hybrid DFT (HSE06) gives C11H14Cl3NO6 in P2_1, #4 a calculated band gap of 5.49 eV.
hybrid DFT (HSE06) gives BaGaAlSe4 in P4/nbm, #125 a calculated band gap of 2.87 eV.
DD-RSH-CAM+SOC gives Bi2SeO6 in Ccce, #68 a calculated band gap of 3.84 eV.
DFT (r2SCAN) gives SrCu5P3 in Cmcm, #63 a calculated band gap of 0.00 eV.
HISS gives the (11-20) surface of SrHOI in P63mc (10.5 Å film) a calculated band gap of 5.10 eV.
r²SCAN+rVV10 predicts that Sc2ZnSi2 in P4/mbm, #127 has a calculated band gap of 0.00 eV.
HISS+SOC gives ordered In0.75Al0.25As0.5Sb0.5 in Cmm2, #35 a calculated band gap of 0.71 eV.
hybrid DFT (HSE06) predicts that BaMo(BO3)2 in P-1 has a calculated band gap of 1.90 eV.